DFT results

[r2SCAN] Na2Al2O(BO3)2 in P-31c: net moment = 0.00 μB/formula unit
[WC] NiFe in Pm3̄m, #221: total spin moment = 3.50 μB per formula unit
[HSE06] high-temperature monoclinic BiPO₄: magnetic moment = 0.00 μB per formula unit
[r2SCAN] La₁₂Cu₁₀O₃₁ in C2, #5: total magnetic moment = 0.08 μB/formula unit
[r2SCAN] RbY2F7 in Cmmm: total spin moment = 0.00 μB per formula unit
[r2SCAN+rVV10] TiCo₃ in P6₃/mmc, #194 (remark: doubtful): net magnetic moment per formula unit = 2.90 μB
[r2SCAN+rVV10] Tl₂CrZr₂Se₆ in C2/m, #12: magnetic moment per formula unit = 0.00 μB
[r2SCAN+U] LiMnAsO4 in Pnma: total magnetic moment = 0.00 μB/formula unit
[r2SCAN] Sr₂AgSF₃ in P4/nmm, #129: net magnetic moment = 0.00 μB/formula unit
[r2SCAN+rVV10] In4TiSe2S6 in R3m: magnetic moment = 0.00 μB per formula unit
[HSE06] TiNb₂Mn₃ in P4/mmm, #123: net moment = 0.05 μB per formula unit
[r2SCAN+U+rVV10] Cs₃Co₂(ClO₄)Cl₆ in Amm2, #38: total magnetic moment = 0.00 μB per formula unit
[r2SCAN] AlMo6S8 in P1: total magnetic moment = 0.00 μB per formula unit
[PBEsol] FeIr₅ in Cm, #8 (remark: other calculations of this phase find no net moment): magnetic moment = 2.54 μB/formula unit
[r2SCAN+rVV10] Fe₂WO₆ in Pbcn, #60: magnetic moment = 0.00 μB per formula unit
[r2SCAN] Ge₃₂AsSe₃₁ in Pm3̄m, #221: net magnetic moment = 0.00 μB per formula unit